Within DFT (PBEsol), AuCu3-type YPd3 is found to have a cell volume (4 atoms) of 66.76 Å³ and a volume per atom of 16.69 Å³.